Computed values

rock-salt RbBr (Fm-3m) by r²SCAN+rVV10 -> 50 K vibrational entropy 24.8 J/(mol K), 100 K vibrational entropy 53.0 J/(mol K), 200 K vibrational entropy 85.6 J/(mol K), 298 K vibrational entropy 105.2 J/(mol K), 600 K vibrational entropy 139.8 J/(mol K), 1000 K vibrational entropy 165.4 J/(mol K); vs observed: standard entropy 108 J/(mol K) (cubic, 298 K)
Sc2ZrSn (P4/mmm) by r²SCAN -> formation energy relative to the convex hull 86 meV atom⁻¹, cohesive energy 4.67 eV/atom, DOS at EF 0.85 per eV per atom, band-structure Sommerfeld coefficient γ_band 8.00 mJ/(mol K²), calculated density 5.47 g/cm³, formation energy with SOC -0.423 eV/atom
Nb₂NiMg₂O₈ (C2/c, No. 15) by r²SCAN+U -> heat capacity at 50 K and constant volume 22 J/(mol K), heat capacity at 100 K and constant volume 82 J/(mol K), heat capacity at 200 K and constant volume 185 J/(mol K), heat capacity at 298 K and constant volume 240 J/(mol K), heat capacity at 600 K and constant volume 298 J/(mol K), heat capacity at 1000 K and constant volume 315 J/(mol K)
TaRh2 (Cmcm), (001) surface, 3.9 Å film by PBEsol+DMFT -> electronic specific heat coefficient 9.447 mJ/(mol K²)
TiNbVSn (F-43m), (110) surface, 9.1 Å film by PBEsol+DMFT -> electronic specific heat coefficient 11.916 mJ/(mol K²)
MgAlPO (Pnma) by PET-MAD, harmonic, at constant volume, on a structure that the potential relaxed and DFT didn't -> harmonic heat capacity at 298 K by a learned potential 79.2 J/(mol K)
CuPd₆Mn₂ (P4₂/mnm, No. 136) by r²SCAN -> formation energy relative to the convex hull 3 meV atom⁻¹, cohesive energy 4.22 eV/atom, DOS at EF 0.32 per eV per atom, band-structure Sommerfeld coefficient γ_band 6.75 mJ/(mol K²), calculated density 10.33 g/cm³
Sc5Mg (P4/mmm) by r²SCAN -> formation energy relative to the convex hull 32 meV atom⁻¹, cohesive energy 3.62 eV/atom, DOS at EF 0.62 per eV per atom, band-structure Sommerfeld coefficient γ_band 8.82 mJ/(mol K²), calculated density 2.78 g/cm³
Ni₅Au₂Rh₄ (P1̄, No. 2) by PBEsol+DMFT -> electronic specific heat coefficient 78.09 mJ/(mol K²)
Cr4Mn2Ga3N3 (C2/c) by r²SCAN -> formation energy relative to the convex hull 50 meV atom⁻¹, cohesive energy 4.09 eV/atom, DOS at EF 0.25 per eV per atom, band-structure Sommerfeld coefficient γ_band 7.0 mJ/(mol K²), calculated density 6.67 g/cm³
Au₂RhTi (P4/nmm, No. 129) by r²SCAN -> formation energy relative to the convex hull 0.0 meV atom⁻¹, cohesive energy 4.74 eV/atom, DOS at EF 0.62 per eV per atom, band-structure Sommerfeld coefficient γ_band 5.88 mJ/(mol K²), calculated density 14.16 g/cm³, formation energy with SOC -0.521 eV/atom
Mo₄V₃Ta (Pmmm, No. 47) by r²SCAN -> formation energy relative to the convex hull 35 meV atom⁻¹, cohesive energy 5.68 eV/atom, DOS at EF 0.65 per eV per atom, band-structure Sommerfeld coefficient γ_band 12.24 mJ/(mol K²), calculated density 9.98 g/cm³, formation energy with SOC -0.121 eV/atom
GaPtPdNi (F4̄3m, No. 216) by r²SCAN -> formation energy relative to the convex hull 69 meV atom⁻¹, cohesive energy 4.73 eV/atom, DOS at EF 0.60 per eV per atom, band-structure Sommerfeld coefficient γ_band 5.68 mJ/(mol K²), calculated density 13.12 g/cm³, formation energy with SOC -0.400 eV/atom
ScYCa₄N₄ (P3̄m1, No. 164), at: M by r²SCAN+rVV10, harmonic, at constant volume -> molar heat capacity at constant volume at 298 K (harmonic, r²SCAN) 210 J/(mol K)
Ba2MgAu4Sn3 (P-4m2) by r²SCAN -> formation energy relative to the convex hull 13 meV atom⁻¹, cohesive energy 3.60 eV/atom, DOS at EF 0.39 per eV per atom, band-structure Sommerfeld coefficient γ_band 9.3 mJ/(mol K²), calculated density 9.25 g/cm³, formation energy with SOC -0.681 eV/atom
Sc4CuZnAl2 (R-3m) by r²SCAN -> formation energy relative to the convex hull 30 meV atom⁻¹, cohesive energy 3.98 eV/atom, DOS at EF 0.65 per eV per atom, band-structure Sommerfeld coefficient γ_band 12.32 mJ/(mol K²), calculated density 4.02 g/cm³